compound; symmetry; system; method; remark; result
Fm-3m Mg2Si(110) on I-42d AgInSe2(101); -; -; r2SCAN+rVV10 with HSE06 band edges; -; "valence offset (film less substrate) 0.98 eV; conduction offset (film less substrate) 0.63 eV"
aluminium vanadate(110) slab; Cmcm, no. 63; 9.1 Å film; TASK; -; surface electron affinity 6.2 eV
P63/mmc Mo2GaC(0001) on Fm-3m LaP(100); -; -; r2SCAN+rVV10; this method failed a lab check: work of separation; work of separation 2.84 J/m²
Sc3Hf3MnTe2; P-62m; -; DFT (r2SCAN); -; density 8.28 g/cm³